C13H14CuN4O2S (space group P-1) / r2SCAN+rVV10 / shortest O–H distance: 0.99 Å / shortest N–H distance: 1.03 Å / shortest C–H distance: 1.08 Å / shortest C–N distance: 1.30 Å / shortest C–O distance: 1.32 Å / distance between nearest nitrogen atoms: 1.33 Å
Sc2CrAl3 (space group R-3m, rhombohedral) / DFT-r2SCAN / shortest Cr–Al distance: 2.64 Å / shortest Sc–Al distance: 3.08 Å
MgZrIn6 (space group P4/mmm, tetragonal) / DFT-r2SCAN / shortest Mg–In distance: 3.16 Å / distance between nearest indium atoms: 3.17 Å / shortest Zr–In distance: 3.18 Å
Cu2MgCr4S8 (space group R-3m, rhombohedral) / DFT-r2SCAN / shortest Cu–S distance: 2.19 Å / shortest Cr–S distance: 2.37 Å / shortest Cu–Mg distance: 2.51 Å
LaBiSb2 (space group P4/mmm, tetragonal) / r2SCAN+rVV10 / shortest Bi–Sb distance: 3.39 Å / shortest La–Sb distance: 3.39 Å
Mg3Zr12Zn (space group P4/mmm, tetragonal) / DFT-r2SCAN / shortest Zr–Zn distance: 3.07 Å / distance between nearest zirconium atoms: 3.07 Å / shortest Mg–Zr distance: 3.14 Å
CaCo4Ge6 (space group I-42m, tetragonal) / DFT-r2SCAN / shortest Co–Ge distance: 2.27 Å / shortest Ca–Co distance: 2.99 Å
kesterite-type copper zinc silicon selenide / DFT-r2SCAN / shortest Si–Se distance: 2.31 Å / shortest Cu–Se distance: 2.40 Å / shortest Zn–Se distance: 2.45 Å
Y2Pt6P (space group R-3m) / DFT-r2SCAN / shortest Pt–P distance: 2.36 Å / shortest Y–Pt distance: 2.92 Å
Y2Cu2Te (space group P-6m2, hexagonal) / DFT-r2SCAN / distance between nearest copper atoms: 2.38 Å / shortest Y–Cu distance: 3.01 Å / shortest Y–Te distance: 3.17 Å
ZnFeF5 (space group P21/c) / r2SCAN+U / shortest Fe–F distance: 1.89 Å / shortest Zn–F distance: 1.92 Å
HfCuAl2 (space group Cmcm) / DFT-r2SCAN / shortest Cu–Al distance: 2.48 Å / shortest Hf–Cu distance: 2.81 Å
La6SbAs3P2 (space group C2/m, monoclinic) / r2SCAN+rVV10 / shortest La–As distance: 3.03 Å / shortest La–P distance: 3.03 Å / shortest La–Sb distance: 3.17 Å
Nb2Te6I (space group P21/c, monoclinic) / r2SCAN+rVV10 / shortest Nb–Te distance: 2.73 Å / distance between nearest tellurium atoms: 2.77 Å / shortest Nb–I distance: 2.88 Å
La2Rh4Ge3P (space group P-4m2, tetragonal) / DFT-r2SCAN / shortest Rh–Ge distance: 2.43 Å / shortest Rh–P distance: 2.43 Å / shortest La–Ge distance: 3.19 Å
monoclinic fergusonite-type holmium niobate / DFT-r2SCAN / shortest Nb–O distance: 1.85 Å / shortest Ho–O distance: 2.30 Å